DFT results

compound  space group  theory  remark  result
TbBiV2O8  I-4m2  r2SCANh  -  volume of the unit cell 330.5 Å³; number of formula units Z 2
In₂NTe  R3̄m, no. 166  SevenNet-0 (machine-learned potential)  -  conventional cell volume (hexagonal axes, 12 atoms) 256.6 Å³
S₅Se₃W₄  Pm, no. 6  GFN1-xTB (tight binding)  doubtful: it relaxed to a cell whose proportions differ from the given one's by over 8%  volume of the unit cell 212.1 Å³; number of formula units Z 1
Se₂Te₂TiZr  P3m1, no. 156  rVV10  -  conventional cell volume (6 atoms) 162.9 Å³
As₄Hg₃O₈  P2₁/c, no. 14  r2SCAN+rVV10  -  unit cell volume (Z = 2) 507.9 Å³; volume per atom 16.93 Å³
Au4AgGa  Cmmm  DFT (r2SCAN)  -  volume of the conventional unit cell (12 atoms) 207.1 Å³
beta-tin Si  I41/amd  CHGNet 0.3.0 (machine-learned potential)  -  volume of the unit cell (4 atoms) 61.38 Å³; volume per atom 15.35 Å³
wurtzite MgSe  P63mc  hybrid DFT (HSE06)  -  unit cell volume 105.1 Å³; number of formula units Z 2
O₂PdRb₂  Immm, no. 71  DFT (PBE)  -  unit cell volume (Z = 2) 187.1 Å³
As₄Ba₂MoSn  Cm, no. 8  DFT (r2SCAN)  -  volume of the unit cell 487.2 Å³; number of formula units Z 2; volume per atom 30.45 Å³
Cs2Rb4OTe2  C2/m  r2SCAN+D3(BJ)-ATM  -  volume of the unit cell (18 atoms) 688.6 Å³
MgO₄S  Pnma, no. 62  hybrid DFT (HSE06)  -  unit cell volume (24 atoms) 276.5 Å³
BaGeIn  P3m1, no. 156  PET-OMAD-S (machine-learned potential)  -  unit cell volume (3 atoms) 91.77 Å³; volume per atom 30.59 Å³
C₂₄H₃₆N₂O₄S₂  P1̄, no. 2  r2SCAN+rVV10  -  cell volume (Z = 1) 592.3 Å³; volume per atom 8.710 Å³
B2 AlRh  Pm3̄m, no. 221  DFT (r2SCAN)  -  unit cell volume (Z = 1) 26.39 Å³
As₁₁Ga₁₆P₄Sb  I4̄2m, no. 121  r2SCANh  -  unit cell volume 1427 Å³; number of formula units Z 2